{"formula": "Sr-In-Bi compound SrIn8Bi6", "sg": "R-3, #148", "xc": "r²SCAN+rVV10", "convex hull distance ΔE_hull [meV/atom]": 64, "crystal binding energy relative to isolated atoms [eV atom⁻¹]": 2.68, "density of states at the Fermi energy [per eV per atom]": 0.44, "Sommerfeld constant without mass enhancement [mJ/(mol K²)]": 15.5, "density ρ [g/cm3]": 7.66, "E_form (SOC) [eV atom⁻¹]": -0.100}
{"formula": "silicon(IV) selenide (SiSe2)", "sg": "I-42d, #122", "measured": "SiSe2 (phase not stated): standard entropy 94 J/(mol K) (298 K)", "xc": "r²SCAN+rVV10", "phonon contribution to the entropy (T = 50 K) [J/(mol K)]": 13.5, "phonon contribution to the entropy (T = 100 K) [J/(mol K)]": 35.7, "phonon contribution to the entropy (T = 200 K) [J/(mol K)]": 70.5, "phonon contribution to the entropy (T = 298 K) [J/(mol K)]": 95.4, "phonon contribution to the entropy (T = 600 K) [J/(mol K)]": 144.3, "phonon contribution to the entropy (T = 1000 K) [J/(mol K)]": 181.8}
{"formula": "ordered Hf2BeGe0.5Si0.5Te", "sg": "Pmm2, #25", "xc": "r²SCAN+rVV10, harmonic, at constant volume", "Cv (r2SCAN, harmonic, T = 298 K) [J/(mol K)]": 108.5}
{"formula": "Pd-Cu-Au compound Pd2Cu4Au3", "sg": "C2/m, #12", "xc": "r2SCAN", "convex hull distance ΔE_hull [meV/atom]": 19, "crystal binding energy relative to isolated atoms [eV atom⁻¹]": 3.89, "density of states at the Fermi energy [per eV per atom]": 0.32, "Sommerfeld constant without mass enhancement [mJ/(mol K²)]": 6.75, "density ρ [g/cm3]": 13.62, "E_form (SOC) [eV atom⁻¹]": -0.116}
{"formula": "NbWO4 (niobium tungsten oxide)", "sg": "I41md, #109", "case": "(110) facet, thickness t = 7.3 Å", "xc": "PBEsol+DMFT", "γel [mJ/(mol K²)]": 3.864}
{"formula": "CoZr6Cl15 (cobalt zirconium chloride)", "sg": "Im-3m, #229", "xc": "r2SCAN", "isochoric molar heat capacity at 50 K [J/(mol K)]": 145, "isochoric molar heat capacity at 100 K [J/(mol K)]": 321, "isochoric molar heat capacity at 200 K [J/(mol K)]": 466, "isochoric molar heat capacity at 298 K [J/(mol K)]": 508, "isochoric molar heat capacity at 600 K [J/(mol K)]": 539, "isochoric molar heat capacity at 1000 K [J/(mol K)]": 546}
{"formula": "amorphous As16Se78Te6", "xc": "r²SCAN+rVV10", "remark": "a learned potential made the glass", "vibrational entropy at 300 K [k_B per atom]": 5.34, "zero-point energy [meV/atom]": 24.2}
{"formula": "Ti3NbN4 (titanium niobium nitride)", "sg": "Pm-3m, #221", "xc": "r2SCAN", "heat capacity Cp at 300 K [J/(mol K)]": 157.6, "specific heat capacity at 300 K [J g⁻¹ K⁻¹]": 0.538, "molar electronic heat capacity Ce [J/(mol K)]": 2.4}